Calculated properties

crystal	symmetry	theory	ΔEf [eV per atom]
hexagonal titanium cobalt phosphide Ti₂Co₁₂P₇	P-6	r²SCAN	-0.65
tetragonal AgInS₂	-	r2SCAN+rVV10	-0.55